Computed values

PET-OMat-S (machine-learned potential) predicts that Ag6MoO8Si [R3, #146] has a conventional cell volume (hexagonal axes, 48 atoms) of 763.0 Å³.

HSE predicts that AlBi3Ga3InSb2 [P1, #1] has a conventional cell volume (10 atoms) of 319.1 Å³ and a volume per atom of 31.91 Å³.

r2SCAN+D4 predicts that AgAlS2 (silver aluminum sulfide) [R-3m, #166] has a conventional cell volume (hexagonal axes, 12 atoms) of 232.7 Å³ and a volume per atom of 19.39 Å³.

HSE predicts that CaAg2Te2 [P-3m1] has a conventional cell volume of 139.0 Å³, a number of atoms in the cell of 5 and a volume per atom of 27.80 Å³.